{"compound": "AgZn on O-terminated diamond(001)", "method": "r2SCAN with HSE06 band edges", "remark": "this method failed its lab check", "n-type SBH [eV]": 4.04, "p-type SBH [eV]": 1.25}
{"compound": "Ca1 Cu2 S2", "space_group": "P-3m1, No. 164", "system": "Cu self-interstitial (Cu(i))", "method": "r2SCAN with HSE06 band edges", "unpaired electron count at charge +1": 0.00, "unpaired electron count at charge 0": 1, "unpaired electron count at charge -1": 0.00}
{"compound": "La2 O9 Ti3", "space_group": "P-1, No. 2", "method": "r2SCAN meta-GGA", "bulk modulus B0 [GPa]": 131}
{"compound": "Au1 Mg6 Pd1", "space_group": "I4/mmm, No. 139", "method": "r2SCAN meta-GGA", "intraband plasma frequency [eV]": 6.71, "Fermi-surface rms average of vF [×10⁵ m/s]": 10.8, "ρλ [×10⁻¹⁶ Ω m²]": 12.2, "minimum plasma frequency [eV]": 5.99, "highest plasma frequency ωp in any direction [eV]": 7.04, "resistivity scaling figure of merit ρλ for the best axis [×10⁻¹⁶ Ω m²]": 11.4}
{"compound": "Cu1 La2 O6 Pd1", "space_group": "R-3, No. 148", "method": "r2SCAN meta-GGA", "magnetization [T]": 0.096, "Fermi-level spin polarization [%]": -100}
{"compound": "β-TiCu3", "method": "r2SCAN meta-GGA", "resistivity at 300 K with current parallel to a [uOhm cm]": 34, "300 K resistivity in the b direction [uOhm cm]": 19, "electrical resistivity along the c axis at 300 K [uOhm cm]": 42}
{"compound": "As1 Ca2 Mg1 Sb1", "space_group": "Cmc21, No. 36", "method": "SevenNet-0 (machine-learned potential)", "lowest ω_opt(Γ) (< 0 if imaginary) [cm-1]": 46.63}
{"compound": "GaAlSb2", "space_group": "I-42d", "method": "r2SCAN+rVV10", "one-dimensional rms displacement of Ga atoms at 298 K [angstrom]": 0.107, "one-dimensional rms displacement of Al atoms at 298 K [angstrom]": 0.105, "one-dimensional rms displacement of Sb atoms at 298 K [angstrom]": 0.098}
{"compound": "(010) Ag1 Cl3 Mg1 surface", "space_group": "P21/m, No. 11", "system": "film thickness 13.0 Å", "method": "HSE06 hybrid DFT", "calculated minimum direct energy gap [eV]": 4.378}
{"compound": "Co1 F5 In1", "space_group": "C2/c, No. 15", "method": "r2SCAN+U", "average Bader volume per Co atom [Å^3]": 9.5, "average Bader volume per In atom [Å^3]": 11.0, "average Bader volume per F atom [Å^3]": 14.9}
{"compound": "S2 Tl1 Y1", "space_group": "R-3m, No. 166", "method": "an optimally tuned hybrid (PBE-based)", "optimally tuned short-range exact-exchange fraction [%]": 27.0, "second central moment of the Wannier function used in the tuning procedure [Å²]": 3.59}
{"compound": "Co9 Y2 Zr1", "space_group": "R-3m, No. 166", "method": "r2SCAN meta-GGA", "per-atom electron population of the occupied Y(4d) states": 2.4, "barycentre of the filled part of the Y 4d band referenced to the Fermi energy [eV]": -2.47, "per-atom electron population of the occupied Zr(4d) states": 3.1, "barycentre of the filled part of the Zr 4d band referenced to the Fermi energy [eV]": -2.56, "per-atom electron population of the occupied Co(3d) states": 7.8, "barycentre of the filled part of the Co 3d band referenced to the Fermi energy [eV]": -2.56}
{"compound": "kyawthuite (BiSbO4)", "system": "Bi self-interstitial (Bi(i)), optimal growth conditions for forming the defect", "method": "r2SCAN with HSE06 band edges", "remark": "further charges may be stable", "formation energy with the Fermi level at midgap [eV]": 2.64}
{"compound": "Al1 B1 Ga2 P4", "space_group": "R3m, No. 160", "system": "(11-20)-plane biaxial strain: -0.75%", "method": "GFN1-xTB (tight binding)", "energy difference ΔE with respect to the unstrained lattice [meV atom⁻¹]": 1.093, "mean in-plane stress σ∥ (positive = tensile) [GPa]": -1.201}
{"compound": "BaCu2P2", "space_group": "P4/nmm", "method": "HISS", "calculated VBM–CBM gap [eV]": 0.00}
{"compound": "Al1 F1 Na1 O4 P1", "space_group": "C2/c, No. 15", "system": "neutral F monovacancy (V(F)), 48-atom simulation cell", "method": "HSE06 hybrid DFT", "calculated widest band gap in the vicinity of the Fermi level [eV]": 3.307, "calculated HOMO-LUMO energy gap ΔEHL [eV]": 2.439, "cell spin magnetic moment [μB]": 1, "highest spin moment of any atom [μB]": 0.049}